According to a learned potential, at 300 K with vibrations, on a structure that the potential relaxed and DFT didn't, Ag2ZrTeO6 in R-3 has a volume at 300 K with vibrations by a learned potential of 12.17 Å³ per atom.